Compound; Symmetry; Case; Theory; Result
Ca2ZnGa3Al4; P-4m2, #115; -; r2SCAN+D4; electronic density of states near the Fermi level (within about 0.4 eV) 0.224 states/eV per atom
Ru5Co7; P3m1, #156; nickel on the ruthenium site (Ni_Ru) (site 4 of 5), 6.67% Ni substitution; BEEF-vdW; "electronic density of states near the Fermi level (within about 0.4 eV) 1.105 states/eV per atom; electron spin polarization in an energy window around EF -20.70 %; total magnetic moment per cell 28.96 Bohr magnetons; largest atomic spin magnetic moment 1.661 Bohr magnetons"
Zr6IrSb2; P-62m; As substituting for Sb, 25% As; HISS+SOC; electronic density of states near the Fermi level (within about 0.4 eV) 0.502 states/eV per atom
TiPt4S3Se7; Cm, #8; antimony on the selenium site (Sb_Se) (site 5 of 7), 7.14% Sb substitution; DFT-LDA; electronic density of states near the Fermi level (within about 0.4 eV) 0.211 states/eV per atom
Y2FeCoGe4; C2; C2 order; DFT (r2SCAN); electronic density of states near the Fermi level (within about 0.4 eV) 0.680 states/eV per atom
AuCuSn2; P1; -; DFT (r2SCAN); electronic density of states near the Fermi level (within about 0.4 eV) 0.353 states/eV per atom
Ni4Ga4SiGe; C2/m; -; SOGGA; electronic density of states near the Fermi level (within about 0.4 eV) 0.289 states/eV per atom
HfTaNbC3; P4mm, #99; -; DFT (r2SCAN); electronic density of states near the Fermi level (within about 0.4 eV) 0.286 states/eV per atom